DFT results

* orthorhombic cesium tetrachlorocobaltate (Pnma): r2SCAN+U+rVV10 and HSE06 ε∞ 2.65, ionic dielectric constant 3.75, refractive index (RI) 1.63, double refraction 0.014, optical reflectivity at photon energies below Eg 0.057, clamped-ion polarisability 19.0 Å³ per formula unit; vs measured: refractive index = 1.579 (middle principal value)
* trigonal Bi4SnTe7 (P-3m1): r2SCAN and r2SCAN+rVV10 ε∞ 27.3, ionic dielectric constant 78.1, refractive index (RI) 5.23, double refraction 0.983, optical reflectivity at photon energies below Eg 0.461, clamped-ion polarisability 88.6 Å³ per formula unit
* monoclinic AsP3 (Cm): HSE06 ε∞ 8.87, refractive index (RI) 2.98, double refraction 0.951, optical reflectivity at photon energies below Eg 0.247, clamped-ion polarisability 15.6 Å³ per formula unit
* cubic tin diselenide (Fd-3m): r2SCAN and r2SCAN+rVV10 ε∞ 8.39, ionic dielectric constant 6.83, refractive index (RI) 2.90, double refraction 0.000, optical reflectivity at photon energies below Eg 0.237, clamped-ion polarisability 13.5 Å³ per formula unit; vs measured: SnSe2 (CdI2 type, P-3m1): size of the birefringence = 0.38 (single crystal, at 1000 nm); SnSe2 (P-3m1): electronic permittivity = 9.4 (along c, infrared reflectivity), refractive index = 2.88 (at 589 nm, least principal value)
* triclinic C14H18O12S2Zn (P-1): HSE06 ε∞ 2.83, refractive index (RI) 1.68, double refraction 0.314, optical reflectivity at photon energies below Eg 0.065, clamped-ion polarisability 38.8 Å³ per formula unit
* orthorhombic Sc2TiO5 (Pnma): r2SCAN ε∞ 4.99, ionic dielectric constant 26.3, refractive index (RI) 2.23, double refraction 0.160, optical reflectivity at photon energies below Eg 0.146, clamped-ion polarisability 12.1 Å³ per formula unit
* Bi2TeS2 (R-3m): r2SCAN and r2SCAN+rVV10 ε∞ 15.5, ionic dielectric constant 63.7, refractive index (RI) 3.94, double refraction 1.178, optical reflectivity at photon energies below Eg 0.354, clamped-ion polarisability 28.6 Å³ per formula unit
* monoclinic MgMnO(PO4) (Cc): HSE06 ε∞ 3.43, refractive index (RI) 1.85, double refraction 0.274, optical reflectivity at photon energies below Eg 0.089, clamped-ion polarisability 9.31 Å³ per formula unit
* monoclinic K2Na2Gd4Nb2O13 (C2/c): HSE06 ε∞ 3.38, refractive index (RI) 1.84, double refraction 0.036, optical reflectivity at photon energies below Eg 0.087, clamped-ion polarisability 35.7 Å³ per formula unit
* orthorhombic SrGaH5 (Pnma): HSE06 ε∞ 3.60, refractive index (RI) 1.90, double refraction 0.061, optical reflectivity at photon energies below Eg 0.096, clamped-ion polarisability 9.77 Å³ per formula unit
* BaSO4 (Pnma): r2SCAN ε∞ 2.73, ionic dielectric constant 8.26, refractive index (RI) 1.65, double refraction 0.015, optical reflectivity at photon energies below Eg 0.060, clamped-ion polarisability 7.61 Å³ per formula unit; vs measured: refractive index = 1.64 (barite, at 589.3 nm), size of the birefringence = 0.012 (barytes, at 589 nm, gamma minus alpha)
* C-type vanadium(III) metaphosphate (Cc): HSE06 ε∞ 2.74, refractive index (RI) 1.66, double refraction 0.014, optical reflectivity at photon energies below Eg 0.061, clamped-ion polarisability 14.0 Å³ per formula unit
* rhombohedral Sr7CaRh2O12 (R32): PBEsol+U ε∞ 6.34, ionic dielectric constant 10.4, refractive index (RI) 2.52, double refraction 0.108, optical reflectivity at photon energies below Eg 0.186, clamped-ion polarisability 47.5 Å³ per formula unit
* orthorhombic Ba2HfO4 (Pbam): HSE06 ε∞ 3.82, refractive index (RI) 1.96, double refraction 0.057, optical reflectivity at photon energies below Eg 0.105, clamped-ion polarisability 13.6 Å³ per formula unit
* triclinic Sr4Fe2WMoO12 (P-1): HSE06 ε∞ 6.79, refractive index (RI) 2.61, double refraction 0.316, optical reflectivity at photon energies below Eg 0.198, clamped-ion polarisability 39.1 Å³ per formula unit
* trigonal YMnCrO6 (P-31c): HSE06 ε∞ 6.48, refractive index (RI) 2.55, double refraction 0.550, optical reflectivity at photon energies below Eg 0.190, clamped-ion polarisability 15.6 Å³ per formula unit